Simulation summary

Compound & Space group & Case & Functional & Work function [eV] \\
\hline
SrZn2AlSi & I4mm & (100) surface, 4.2 Å film & HSE06 & 3.43 \\
AsBaGe & - & thin (112̄0)-oriented layer, ca. 9 Å thick, outermost arsenic exchanged for phosphorus & HSE06 & 3.10 \\
Heusler AgAuZn₂ (110) & - & AgAuZn₂-terminated, with AgAuZn₂ beneath & r2SCAN & 4.72 \\
Li2AgIn & F-43m & (110) surface & r2SCAN & 3.87 \\
Au₂Y₅ (111) & #15 & - & r2SCAN & 2.79 \\
CaMgPt₂Si₂ (101̄1) & #164 & Pt-terminated, with Si beneath & r2SCAN & 4.19 \\
ZrGeSb & P4/nmm & (100) surface, ending in ZrGeSb over ZrGeSb & r2SCAN & 4.14 \\
Y2InGe2 & P4/mbm & (100) surface & r2SCAN & 3.82 \\